Simulation summary

cubic NiRu (No. 221) was studied in CHGNet 0.3.0 (machine-learned potential), where its conventional cell volume (Z = 1) equals 25.17 Å³.
tetragonal Ti₄Pd₅Zn (No. 123) was studied in r²SCAN, where its conventional cell volume (10 atoms) equals 151.4 Å³.
monoclinic Ba₄NiAu (No. 12) was studied in r²SCAN, where its conventional cell volume equals 565.7 Å³ and its number of formula units Z equals 2.
orthorhombic Sr₂ScGaO₅ was studied in r²SCAN, where its conventional cell volume equals 510.1 Å³, its number of atoms in the cell equals 36 and its volume per atom equals 14.17 Å³.
beta-HgS (No. 216) was studied in r²SCAN, where its conventional cell volume equals 209.4 Å³ and its number of atoms in the cell equals 8.
Within GGA-PBE, Cd6S3SeTe2 (P3m1) is found to have a conventional cell volume of 359.1 Å³ and a number of atoms in the cell of 12.
Within GGA-PBE, orthorhombic InGa₂P₂Sb (No. 44) is found to have a conventional cell volume (12 atoms) of 307.7 Å³ and a volume per atom of 25.64 Å³.
monoclinic Zn₆Te₅Se (No. 12) was studied in LDA, where its conventional cell volume (24 atoms) equals 518.9 Å³.
Within HSE06, cubic Hf₂RuPd (No. 225) is found to have a conventional cell volume (16 atoms) of 281.2 Å³.
CoNiSi2 (P21) was studied in PET-OMAD-S (machine-learned potential), where its conventional cell volume (Z = 2) equals 86.33 Å³.
rhombohedral InAlO₃ (No. 160) was studied in GGA-PBEsol, where its conventional cell volume (hexagonal axes) equals 340.2 Å³ and its number of formula units Z equals 6.
monoclinic Y₂Sc₂SeS₃ (No. 6) was studied in r²SCAN, where its conventional cell volume equals 162.8 Å³ and its number of formula units Z equals 1.